compound & symmetry & case & method & Seebeck coefficient at 600 K and a carrier concentration of 1e+18 cm⁻³ [μV K⁻¹] & Seebeck coefficient at 600 K and a carrier concentration of 1e+19 cm⁻³ [μV K⁻¹] & Seebeck coefficient at 600 K and a carrier concentration of 1e+20 cm⁻³ [μV K⁻¹] & Seebeck coefficient at 600 K and a carrier concentration of 1e+21 cm⁻³ [μV K⁻¹] \\
\hline
CsSbClF3 & I-42m & electrons & r2SCAN with spin–orbit coupling & -724 & -526 & -327 & -125 \\
half-Heusler TaRuSb & - & negative charge carriers (e⁻) & HSE06 with spin–orbit coupling & -543 & -347 & -166 & -80 \\